compound	symmetry	method	remark	result
Cd3In	Pm-3m	DFT (LDA)	-	unit cell volume (4 atoms) 83.35 Å³
TaRhCo2	P4/mmm	MACE-MPA-0 (machine-learned potential)	-	cell volume V (Z = 1) 52.54 Å³; volume per atom 13.14 Å³
CuZnO₂	No. 58	r2SCAN+U	-	unit cell volume (Z = 4) 182.6 Å³; volume per atom 11.41 Å³
K₃Ag₂AuBi₂	No. 12	r2SCAN+rVV10	-	unit cell volume (16 atoms) 490.4 Å³
Zr₅Co	No. 123	DFT-r2SCAN	-	unit cell volume 124.1 Å³; number of atoms in the cell 6; volume per atom 20.69 Å³
V3Mn4Ge	Pmmm	DFT-r2SCAN	-	volume of the unit cell 109.9 Å³; number of formula units Z 1
LaAs₂O₄I	No. 123	MACE-MPA-0 (machine-learned potential)	-	unit cell volume 129.7 Å³; number of atoms in the cell 8
Ir₄N	No. 221	DFT-r2SCAN	-	volume of the conventional unit cell (5 atoms) 65.98 Å³
GeCSi6	Cmm2	DFT-r2SCAN	-	unit cell volume 300.1 Å³; number of atoms in the cell 16
HgZn₂SeTe₂	No. 156	PET-OMat-S (machine-learned potential)	-	unit cell volume 179.7 Å³; number of formula units Z 1
Ti₄VCN₄	No. 71	DFT-PBEsol	-	unit cell volume 184.2 Å³; number of atoms in the cell 20
Mg₂CdHgSSe₃	No. 38	SG4	-	unit cell volume (16 atoms) 421.2 Å³
Sr₂VO₄	No. 227	DFT-HSE06	-	cell volume (56 atoms) 846.2 Å³; volume per atom 15.11 Å³
HfZrZn2	P4/mmm	DFT (LDA)	-	cell volume (4 atoms) 67.02 Å³
CaAgAs	No. 194	DFT-PBE	-	unit-cell volume (Z = 2) 138.6 Å³; volume per atom 23.10 Å³
Al3NAs2	I-4m2	DFT-PBEsol	-	unit cell volume 212.4 Å³; number of formula units Z 2
Ca₄Ga₃Ge	No. 25	DFT-r2SCAN	-	unit cell volume (8 atoms) 207.7 Å³
Ti₂Co₃NiAl₁₀	No. 38	EAM (force field)	doubtful: it relaxed to a cell whose proportions differ from the given one's by over 8%	cell volume (Z = 2) 492.2 Å³; volume per atom 15.38 Å³
GaAl₃N₂As₂	No. 35	PET-OMat-S (machine-learned potential)	-	conventional cell volume 261.0 Å³; number of formula units Z 2
K₃PS₄	No. 62	r2SCAN+rVV10	-	unit cell volume 842.6 Å³; number of formula units Z 4; volume per atom 26.33 Å³
elpasolite Cs₂LiCeBr₆	-	r2SCAN+U	-	cell volume V (40 atoms) 1434 Å³
beta-Ni₂As₂O₇	-	r2SCAN+U	-	conventional cell volume 255.6 Å³; number of atoms in the cell 22
LuPt₃	No. 194	DFT-PBE	-	volume of the unit cell (Z = 4) 273.9 Å³
MnFe₂Co	No. 216	DFT-PBE	-	unit-cell volume 182.2 Å³; number of atoms in the cell 16; volume per atom 11.39 Å³